At the GGA-PBEsol level, NaZnGe (space group P4/nmm) shows a volume of the unit cell of 119.2 Å³, a number of formula units Z of 2 and a volume per atom of 19.87 Å³.
At the BEEF-vdW level, Rb2AuCl (space group P4/mmm) shows a unit cell volume (4 atoms) of 145.2 Å³.
According to r2SCAN meta-GGA, LiY (space group P63/mmc) has a volume of the unit cell (Z = 4) of 208.2 Å³.
According to HSE06 hybrid DFT, TlSbS2 (space group P21/m) has a unit cell volume (8 atoms) of 217.6 Å³.
According to PBE+D3(BJ), cubic perovskite CsCdBr3 has a unit cell volume (5 atoms) of 170.4 Å³.
According to vdW-DF3-opt2, Na2AuBr (space group Fm-3m) has a volume of the unit cell of 386.4 Å³, a number of atoms in the cell of 16 and a volume per atom of 24.15 Å³.
At the GGA-PBEsol level, Ta4Au (space group Fmmm) shows a conventional cell volume of 349.1 Å³ and a number of formula units Z of 4.
According to r2SCAN+U+rVV10, TlFe(CO3)(SeO3) (space group R3) has a volume of the unit cell (hexagonal axes) of 421.2 Å³ and a number of atoms in the cell of 30.
According to PET-OMat-S (machine-learned potential), hexagonal diamond Sn (space group P63/mmc) has a cell volume V of 147.1 Å³ and a number of atoms in the cell of 4.
According to r2SCAN+U, Li2Fe3NbO8 (space group Cc) has a unit cell volume (Z = 4) of 591.9 Å³.
At the PET-OMat-S+D3(BJ) (machine-learned potential) level, Y4MgZnS8 (space group F-43m) shows a conventional cell volume of 1320 Å³, a number of formula units Z of 4 and a volume per atom of 23.57 Å³.
According to r2SCAN+SOC, Ta5Pb (space group Cmmm) has a unit-cell volume of 224.9 Å³, a number of formula units Z of 2 and a volume per atom of 18.74 Å³.
At the GGA-PBEsol level, CoAl (space group P3m1) shows a cell volume V (4 atoms) of 49.92 Å³ and a volume per atom of 12.48 Å³.
At the r2SCAN meta-GGA level, Zr4ZnGa3 (space group Pmm2) shows a unit cell volume (Z = 1) of 153.8 Å³.
At the rev-vdW-DF2 level, Ba2PtGa (space group R3m) shows a unit cell volume (hexagonal axes) of 443.6 Å³ and a number of formula units Z of 3.
At the r2SCAN meta-GGA level, Ba3Pd (space group Pnma) shows a unit cell volume (Z = 4) of 740.8 Å³.